Calculated properties

We ran r2SCAN meta-GGA on Si2Te5 [C2/m] and found that its unit cell volume (14 atoms) is 464.5 Å³.
When MgGeN2 [P3m1] is calculated with DFT (PBEsol), the cell volume (Z = 1) is 47.94 Å³ and the volume per atom is 11.99 Å³.
When BeZn2S3 [Imm2] is calculated with DFT (PBEsol), the unit-cell volume is 208.9 Å³, the number of formula units Z is 2 and the volume per atom is 17.40 Å³.
When K2BaSiSe4 [I-42m] is calculated with r2SCAN meta-GGA, the unit cell volume (16 atoms) is 537.9 Å³.
We ran r2SCAN meta-GGA on CaCo2O4 [Cmcm] and found that its unit cell volume is 264.0 Å³ and its number of atoms in the cell is 28.
When ordered Sn0.5Ge0.5Te [R3m] is calculated with r2SCAN+rVV10, the unit cell volume (hexagonal axes) is 372.7 Å³ and the number of atoms in the cell is 12.
When CaNbVO6 [Cm] is calculated with PET-OMat-S+D3(BJ) (machine-learned potential), the cell volume V is 237.6 Å³ and the number of formula units Z is 2.
When Cu2MgSiSeS3 [Pmn2_1] is calculated with r2SCAN meta-GGA, the conventional cell volume is 310.9 Å³, the number of atoms in the cell is 16 and the volume per atom is 19.43 Å³.
When HfN [P63/mmc] is calculated with PET-OMat-S (machine-learned potential), the cell volume V (Z = 2) is 46.86 Å³.
When CuNbBr5Cl [P1] is calculated with r2SCAN+D4, the conventional cell volume (8 atoms) is 227.5 Å³.
When Cu2SnWO6 [R-3] is calculated with r2SCAN meta-GGA, the volume of the unit cell (hexagonal axes) is 329.8 Å³ and the number of atoms in the cell is 30.
When Ba2CoHgO4 [P2/m] is calculated with PET-OMat-S (machine-learned potential), the unit cell volume is 193.0 Å³ and the number of atoms in the cell is 8.
We ran r2SCAN+U on CsPbCuF6 [C2/m] and found that its conventional cell volume (Z = 4) is 657.0 Å³.
We ran r2SCAN+D3(BJ)-ATM on MgTiO3 [P4mm] and found that its unit cell volume (5 atoms) is 61.31 Å³.
When YHfNi10 [Pmmm] is calculated with r2SCAN meta-GGA, the volume of the unit cell is 153.6 Å³ and the number of formula units Z is 1.
We ran MACE-MPA-0 (machine-learned potential) on CdZnSeTe [I-4m2] and found that its cell volume is 957.6 Å³ and its number of formula units Z is 8.